Calculated properties

Calculations on PrBi3Se6 in P2_1/m with r2SCAN+rVV10, harmonic, at constant volume yield a r2SCAN harmonic phonon heat capacity at 298 K of 243 J/(mol K).